a-Te₀.₃₉As₀.₃₈Sb₀.₂₃
functional: r2SCAN+rVV10
remark: a learned potential made the glass
phonon entropy at 300 K: 5.53 k_B per atom
ZPE: 21.0 meV/atom

tetragonal ordered Sr₀.₅Ca₀.₅SnAs [#99]
functional: r2SCAN+rVV10
convex hull distance ΔE_hull: 13 meV/atom
atomisation energy per atom: 3.75 eV per atom
density of states at the Fermi energy: 0.26 per eV per atom
bare linear specific-heat coefficient γb: 1.86 mJ/(mol K²)
density: 5.04 g/cm3
SOC-corrected formation energy: -0.879 eV per atom

orthorhombic barium dititanate (BaTi2O5) [#62]
functional: DFT-r2SCAN
vibrational entropy at 50 K: 12.0 J/(mol K)
vibrational entropy at 100 K: 41.6 J/(mol K)
vibrational entropy at 200 K: 106.4 J/(mol K)
vibrational entropy at 298 K: 160.8 J/(mol K)
vibrational entropy at 600 K: 280.8 J/(mol K)
vibrational entropy at 1000 K: 377.6 J/(mol K)

rhombohedral Sb₁₀Se₃ [#166]
functional: r2SCAN+rVV10
vibrational entropy at 50 K: 112 J/(mol K)
vibrational entropy at 100 K: 266 J/(mol K)
vibrational entropy at 200 K: 468 J/(mol K)
vibrational entropy at 298 K: 593 J/(mol K)
vibrational entropy at 600 K: 816 J/(mol K)
vibrational entropy at 1000 K: 982 J/(mol K)

Sm5Ge3C [P63/mcm]
functional: DFT-r2SCAN
density of states at the Fermi energy: 0.86 per eV per atom
bare linear specific-heat coefficient γb: 18.18 mJ/(mol K²)
density: 7.47 g/cm3

monoclinic MgAl₂TeO₆ [#15]
functional: DFT-r2SCAN
vibrational entropy at 50 K: 7 J/(mol K)
vibrational entropy at 100 K: 31 J/(mol K)
vibrational entropy at 200 K: 97 J/(mol K)
vibrational entropy at 298 K: 158 J/(mol K)
vibrational entropy at 600 K: 301 J/(mol K)
vibrational entropy at 1000 K: 420 J/(mol K)

CuFeCr4S8 [F-43m]
functional: DFT-r2SCAN
vibrational entropy at 50 K: 17 J/(mol K)
vibrational entropy at 100 K: 80 J/(mol K)
vibrational entropy at 200 K: 227 J/(mol K)
vibrational entropy at 298 K: 342 J/(mol K)
vibrational entropy at 600 K: 570 J/(mol K)
vibrational entropy at 1000 K: 745 J/(mol K)

hexagonal potassium plutonium oxide K₅Pu₃O₁₂ [#189]
functional: DFT-r2SCAN
convex hull distance ΔE_hull: 0.0 meV/atom
atomisation energy per atom: 4.86 eV per atom
density of states at the Fermi energy: 0.22 per eV per atom
bare linear specific-heat coefficient γb: 10.6 mJ/(mol K²)
density: 5.46 g/cm3
SOC-corrected formation energy: -2.533 eV per atom